Compound & Symmetry & Functional & Result \\
\hline
hexagonal lithium zinc antimonide & - & r2SCAN+rVV10 & volume of the conventional unit cell (6 atoms) 119.7 Å³ \\
Ti2TcB2 & Cmmm & DFT-r2SCAN & unit cell volume 111.2 Å³; number of atoms in the cell 10 \\
LaAl$_2$Ga$_2$ & P-3m1, no. 164 & DFT-PBEsol & unit cell volume 111.6 Å³; number of formula units Z 1 \\
CaIrSi & Pnma & DFT-r2SCAN & conventional cell volume 213.5 Å³; number of formula units Z 4; volume per atom 17.79 Å³ \\
Ca$_3$VAl$_5$ & P6$_3$/mmc, no. 194 & DFT-PBE & volume of the conventional unit cell 408.1 Å³; number of formula units Z 2; volume per atom 22.67 Å³ \\
Hg$_2$Cd$_2$ZnSe$_5$ & I-4m2, no. 119 & r2SCAN+rVV10 & cell volume 546.8 Å³; number of formula units Z 2; volume per atom 27.34 Å³ \\
Ir$_2$TiGa & Fm-3m, no. 225 & DFT (LDA) & conventional cell volume (16 atoms) 224.1 Å³ \\
CaC2 & I4/mmm & revPBE+D3 & cell volume V (6 atoms) 93.96 Å³ \\